Calculated properties

Task: estimate the r2SCAN result for NaSr3Be3B3O9F4 in R3m.
Answer: average Bader charge of Na 0.90 e, average Bader charge of Sr 1.71 e, average Bader charge of Be 1.76 e, average Bader charge of B 2.41 e, average Bader charge of O -1.67 e and average Bader charge of F -0.88 e

Task: estimate the r2SCAN result for Ga3AuSr2 in P-6m2.
Answer: average Bader charge of Sr 1.40 e, average Bader charge of Au -1.29 e and average Bader charge of Ga -0.50 e

Task: estimate the r2SCAN result for Sr4Tl3Pb in I4/mmm.
Answer: average Bader charge of Sr 1.31 e, average Bader charge of Tl -1.23 e and average Bader charge of Pb -1.55 e

Q: What does r2SCAN give for AuNi2Sc6 in Immm?
A: The average Bader charge of Sc is 1.18 e, the average Bader charge of Ni is -2.08 e and the average Bader charge of Au is -2.90 e.

Q: What does r2SCAN give for La5Ag5Zn2 in C2/m?
A: The average Bader charge of La is 1.34 e, the average Bader charge of Ag is -1.12 e and the average Bader charge of Zn is -0.56 e.

Task: estimate the r2SCAN result for La3Ca2Si3O13 in P6_3/m.
Answer: average Bader charge of Ca 1.65 e, average Bader charge of La 2.24 e, average Bader charge of Si 3.30 e and average Bader charge of O -1.53 e

Q: What does r²SCAN+U+rVV10 give for CuF2·2H2O in C2/m?
A: The average Bader charge of Cu is 1.41 e, the average Bader charge of O is -1.26 e, the average Bader charge of H is 0.66 e and the average Bader charge of F is -0.77 e.

Q: What does r2SCAN give for Sr4Pd3P in Pmm2?
A: The average Bader charge of Sr is 1.32 e, the average Bader charge of Pd is -1.29 e and the average Bader charge of P is -1.40 e.

Q: What does r²SCAN+rVV10 give for Cd4Te3S in Pmn2_1?
A: The average Bader charge of Cd is 0.70 e, the average Bader charge of Te is -0.62 e and the average Bader charge of S is -0.92 e.

Q: What does r²SCAN+rVV10 give for C4H4Li2O6 in P2_1/c?
A: The average Bader charge of Li is 0.90 e, the average Bader charge of H is 0.36 e, the average Bader charge of C is 1.14 e and the average Bader charge of O is -1.30 e.

Task: estimate the r2SCAN result for PbB2S4 in P2_1/c.
Answer: average Bader charge of Pb 1.16 e, average Bader charge of B 1.64 e and average Bader charge of S -1.11 e

Task: estimate the r2SCAN result for Er8CoGa3 in P63mc.
Answer: average Bader charge of Er 1.16 e, average Bader charge of Co -2.70 e and average Bader charge of Ga -2.19 e

Task: estimate the r2SCAN result for InLaBa in P4/nmm.
Answer: average Bader charge of Ba 0.76 e, average Bader charge of La 0.83 e and average Bader charge of In -1.59 e

Task: estimate the r²SCAN+rVV10 result for C14H20BClFeOSn in P-1.
Answer: average Bader charge of Fe 0.84 e, average Bader charge of Sn 1.78 e, average Bader charge of H 0.05 e, average Bader charge of B 2.18 e, average Bader charge of C -0.27 e and average Bader charge of O -1.39 e

Q: What does r²SCAN+U give for CrIn2SbO8 in Cmmm?
A: The average Bader charge of In is 2.04 e, the average Bader charge of Cr is 2.23 e, the average Bader charge of Sb is 3.07 e and the average Bader charge of O is -1.17 e.

Task: estimate the r²SCAN+U result for CrSnP2O8 in P2_1/m.
Answer: average Bader charge of Cr 1.58 e, average Bader charge of Sn 2.69 e, average Bader charge of P 3.88 e and average Bader charge of O -1.50 e

Q: What does r2SCAN give for LaBSe3 in Pna2_1?
A: The average Bader charge of La is 1.89 e, the average Bader charge of B is 0.95 e and the average Bader charge of Se is -0.95 e.

Q: What does r2SCAN give for Ba2CdH6P4O16 in P2_1/c?
A: The average Bader charge of Ba is 1.72 e, the average Bader charge of Cd is 1.47 e, the average Bader charge of H is 0.67 e, the average Bader charge of P is 3.87 e and the average Bader charge of O is -1.52 e.

Task: estimate the r²SCAN+rVV10 result for C24H28B2CaN16O2 in P-1.
Answer: average Bader charge of Ca 1.65 e, average Bader charge of B 2.32 e, average Bader charge of C 0.60 e, average Bader charge of O -1.32 e, average Bader charge of N -1.44 e and average Bader charge of H 0.18 e

Q: What does r²SCAN+U give for V5O12 in C2?
A: The average Bader charge of V is 2.32 e and the average Bader charge of O is -0.96 e.

Q: What does r2SCAN give for MgAuZn in I4mm?
A: The average Bader charge of Mg is 1.61 e, the average Bader charge of Au is -1.48 e and the average Bader charge of Zn is -0.12 e.

Q: What does r2SCAN give for Ba2CuF6 in Cmce?
A: The average Bader charge of Ba is 1.73 e, the average Bader charge of Cu is 1.36 e and the average Bader charge of F is -0.80 e.

Task: estimate the r2SCAN result for Ga2ZnCuBa in I-4m2.
Answer: average Bader charge of Ba 1.22 e, average Bader charge of Cu -0.34 e, average Bader charge of Zn -0.16 e and average Bader charge of Ga -0.37 e

Q: What does r2SCAN give for YPdGa5 in P4/mmm?
A: The average Bader charge of Y is 1.52 e, the average Bader charge of Pd is -0.95 e and the average Bader charge of Ga is -0.11 e.

Task: estimate the r2SCAN result for SrPdSe2O6 in C2/c.
Answer: average Bader charge of Sr 1.71 e, average Bader charge of Pd 0.91 e, average Bader charge of Se 2.02 e and average Bader charge of O -1.11 e

Task: estimate the r2SCAN result for Pt9TiHf2 in P4/mmm.
Answer: average Bader charge of Hf 2.01 e, average Bader charge of Ti 1.70 e and average Bader charge of Pt -0.64 e

Q: What does r2SCAN give for AuBiOSe in P2_1?
A: The average Bader charge of Bi is 1.73 e, the average Bader charge of Au is -0.02 e, the average Bader charge of O is -1.23 e and the average Bader charge of Se is -0.48 e.

Task: estimate the r2SCAN result for Tl2TcClF5 in I4mm.
Answer: average Bader charge of Tl 0.89 e, average Bader charge of Tc 2.27 e, average Bader charge of Cl -0.56 e and average Bader charge of F -0.70 e

Q: What does r²SCAN+rVV10 give for Fr4H2S in I-42d?
A: The average Bader charge of Fr is 0.75 e, the average Bader charge of H is -0.76 e and the average Bader charge of S is -1.47 e.

Task: estimate the r²SCAN+rVV10 result for Bi2InKFr2 in Ibam.
Answer: average Bader charge of Fr 0.67 e, average Bader charge of K 0.71 e, average Bader charge of In 0.29 e and average Bader charge of Bi -1.17 e

Task: estimate the r²SCAN+rVV10 result for AgI4 in P1.
Answer: average Bader charge of Ag 0.35 e and average Bader charge of I -0.09 e

Q: What does r²SCAN+rVV10 give for Sr3Ce2HfAs6 in C2/m?
A: The average Bader charge of Sr is 1.41 e, the average Bader charge of Ce is 1.66 e, the average Bader charge of Hf is 1.89 e and the average Bader charge of As is -1.57 e.